Simulation summary

At the r²SCAN+rVV10 level, monoclinic HfSe2I2 [C2/m] shows a cell volume (20 atoms) of 643.4 Å³.
According to r²SCAN+D3(BJ), NbMoSe4 [Cm] has a cell volume (12 atoms) of 251.8 Å³.
At the r2SCAN level, cubic W4K3O12 [Im-3m] shows a cell volume of 471.4 Å³ and a number of formula units Z of 2.
According to r2SCAN, orthorhombic cobalt hydroxide (Co(OH)2) [P2_12_12_1] has a cell volume of 209.6 Å³ and a number of atoms in the cell of 20.